Within PBEsol, the In(Al) defect in Al2Ta3C in P4132 (site fraction 1/8) is found to have a substitution energy of 1.0 eV.

AlLaTe2 in Pm was studied in r²SCAN+rVV10, where its gap slope with pressure equals -15.7 meV/GPa, its theoretical gap slope with log volume equals 0.82 eV, its theoretical least direct gap slope with log volume equals 1.82 eV and its hydrostatic bulk modulus equals 52.5 GPa.

The (010) face of UAgCsTe3 in Cmcm (terminated by a half-occupied layer of Cs, with 2 Te beneath, from the bulk band edges) was studied in r²SCAN+rVV10, where its surface electron affinity equals 2.2 eV.

AgRh4La6 in Cmcm was studied in r2SCAN, where its nearest neighbours (La–Rh) equals 2.68 Å and its nearest neighbours (La–Ag) equals 3.24 Å.

Within LDA, spinel zinc gallium oxide in Fd-3m (uniaxially strained by +1.6% along [001], zero transverse strain) (remark: doubtful) is found to have a hole mass (harmonic mean over directions) of 1.624 m_e.

RuNi2Sc3 in P4/mmm was studied in r2SCAN, where its permittivity at 633 nm (ε1) equals -1.9 and its permittivity at 633 nm (ε2) equals 11.

Within r2SCAN, α-AlLiSiO4 in R3 is found to have a strongest infrared line of 912 cm-1, a strongest infrared line's intensity of 436 km/mol, a total infrared intensity of 4560 km/mol and a highest polar longitudinal frequency of 1093 cm-1.

The (01-15) face of delafossite-type copper tantalum nitride (terminated by a half-occupied layer of Cu, with TaN2 beneath, from the bulk band edges) was studied in r2SCAN, where its surface ionization energy equals 4.6 eV.

InYSe3 in R3m was studied in r²SCAN+rVV10, where its volume equals 29 Å³ per atom.

Within r²SCAN+rVV10, Ac2GeTe in R-3m is found to have a nearest neighbours (Ac–Ge) of 3.20 Å and a nearest neighbours (Ac–Te) of 3.45 Å.

SnGe4Te4Se in R3m was studied in AMSET without the carriers' screening of phonons (r²SCAN's bands fitted to HSE06's, with spin-orbit coupling), where its Seebeck coefficient with 10¹⁹ holes per cm³ at 600 K by AMSET equals 347 μV/K and its rate at which polar phonons scatter holes in the pure crystal at 600 K equals 36.7 per ps.

CaSrKNF2 in P21/m was studied in derived from HSE06, and from the study of doping limits (r²SCAN, against HSE06's band edges), where its span between the two doping limits equals 0.66 eV.

HfPt2Au in P4/mmm was studied in PBEsol, where its formation energy equals -0.8 eV per atom.

Within r2SCAN, AlTaTi in Pnma is found to have an elastic constant (C11) of 222 GPa, an elastic constant (C12) of 118 GPa, an elastic constant (C13) of 81.3 GPa, an elastic constant (C22) of 257 GPa, an elastic constant (C23) of 97.4 GPa and an elastic constant (C33) of 273 GPa.

ZrAl2Ge in I4/mmm was studied in r2SCAN (remark: metallic, and in good metals electrons carry most of the heat), where its electronic thermal conductivity by Wiedemann Franz at 300 K equals 27 W/(m K), its bulk over shear modulus equals 1.58, its longitudinal sound speed equals 6.33 km/s, its transverse sound speed equals 3.71 km/s, its mean sound speed equals 4.11 km/s, its Debye temperature equals 473 K and its minimum lattice thermal conductivity equals 1.1 W/(m K).

Mobile holes (h⁺) in RhSi3P3 in P21 was studied in r²SCAN + SOC, where its highest power factor over relaxation time (300 K) equals 13 ×10¹⁰ W/(m K² s), its highest power factor over relaxation time (600 K) equals 27 ×10¹⁰ W/(m K² s) and its highest power factor over relaxation time (900 K) equals 35 ×10¹⁰ W/(m K² s).

Within r²SCAN with HSE06 band edges, the V(O) defect in BaSiO3 (barium metasilicate) in P212121 (Wyck. 4a, frac. coords. 0.24 0.08 0.9) (remark: further charges may be stable) is found to have a zero phonon line (electron capture at charge +1) of 3.23 eV, a relaxation energy (electron capture at charge +1) of 1.52 eV, a mean phonon energy (electron capture at charge +1) of 67 meV, a lower bound on the Huang Rhys factor (electron capture at charge +1) of 22.5, a classical barrier to nonradiative capture (electron capture at charge +1) of 0.48 eV and an emission peak if radiative (electron capture at charge +1) of 1.71 eV.

Within r²SCAN with HSE06 band edges, the Si(Al) defect in grossular (Al2Ca3Si3O12) (defect formation energy minimized over growth conditions) is found to have a formation energy with Fermi level in mid gap of 0.36 eV.

The N(O) defect in AgKO in I4/mmm was studied in r²SCAN with HSE06 band edges, where its transition level above valence band (0/-1) equals 2.42 eV and its transition level below conduction band (0/-1) equals 0.52 eV.

CdSb2 in I4122 (calculated at 600 K) was studied in r²SCAN+rVV10, where its cubic forces at classical thermal displacements percent of harmonic equals 28, its four phonon percent of heat carrying phonons scattering equals 24 and its tunnelling percent of conductivity equals 15.

MgZnAl in Pnma was studied in r2SCAN, where its plasma frequency equals 5.84 eV, its rms Fermi velocity equals 9.41 ×10⁵ m/s, its resistivity times mean free path equals 14.4 ×10⁻¹⁶ Ω m², its lowest plasma frequency equals 4.43 eV, its highest plasma frequency equals 6.66 eV and its resistivity times mean free path along best axis equals 11.3 ×10⁻¹⁶ Ω m².

scheelite-type thallium(I) perrhenate was studied in an optimally tuned hybrid with spin-orbit coupling, where its theoretical band gap equals 5.5 eV.

Within PET-OMat-S (machine-learned potential), Ge5C3 in Cm is found to have a lowest optical phonon at the zone centre (negative if imaginary) of 81.10 cm⁻¹.

P63/mmc Ti(0001) on Fm-3m Ni(100), fit 2 was studied in r²SCAN+rVV10, where its work of separation equals 6.03 J/m² and its shortest distance across equals 2.37 Å.